Pu1 Rb1 Se4 Si1 in P-1 / r2SCAN+rVV10 / nearest-neighbour bond length d(Si–Se): 2.25 Å / nearest-neighbour bond length d(Pu–Se): 2.95 Å / nearest-neighbour bond length d(Rb–Se): 3.39 Å
Cu3 Nd3 Sb4 in I-43d / r²SCAN / nearest-neighbour bond length d(Cu–Sb): 2.70 Å / nearest-neighbour bond length d(Nd–Cu): 2.98 Å
Ag1 Ga3 Zn1 in Cmcm / r²SCAN / nearest-neighbour bond length d(Zn–Ga): 2.60 Å / nearest-neighbour bond length d(Ag–Ga): 2.74 Å
Ac1 Cs3 Se6 Sm2 in C2/m / r2SCAN+rVV10 / nearest-neighbour bond length d(Sm–Se): 2.95 Å / nearest-neighbour bond length d(Ac–Se): 3.10 Å / nearest-neighbour bond length d(Cs–Se): 3.53 Å
CoTi4Se8 in C2/m / r²SCAN / nearest-neighbour bond length d(Ti–Se): 2.52 Å / nearest-neighbour bond length d(Co–Se): 2.54 Å
Br1 Fe1 O2 Sr1 in C2/m / r2SCAN+U / nearest-neighbour bond length d(Fe–O): 1.90 Å / nearest-neighbour bond length d(Sr–O): 2.41 Å / nearest-neighbour bond length d(Sr–Br): 3.07 Å
Ac2 N2 Se1 in C2/c / r²SCAN / shortest N–N distance: 1.41 Å / nearest-neighbour bond length d(Ac–N): 2.38 Å / nearest-neighbour bond length d(Ac–Se): 3.20 Å
MgIn5Sn in P4/mmm / r²SCAN / nearest-neighbour bond length d(In–Sn): 3.14 Å / nearest-neighbour bond length d(Mg–In): 3.18 Å
Bi2 I9 Tl3 in P2$_{1}$/c / r2SCAN+rVV10 / nearest-neighbour bond length d(Bi–I): 2.95 Å / nearest-neighbour bond length d(Tl–I): 3.45 Å
Ge1 Se1 Th2 in R-3m / r2SCAN+rVV10 / nearest-neighbour bond length d(Th–Ge): 2.96 Å / nearest-neighbour bond length d(Th–Se): 3.05 Å
Hf5Mn4Al in P4/mmm / r²SCAN / nearest-neighbour bond length d(Hf–Mn): 2.70 Å / nearest-neighbour bond length d(Hf–Al): 2.89 Å
Cu1 Pt4 in R-3m / r²SCAN / nearest-neighbour bond length d(Pt–Cu): 2.62 Å / shortest Pt–Pt distance: 2.74 Å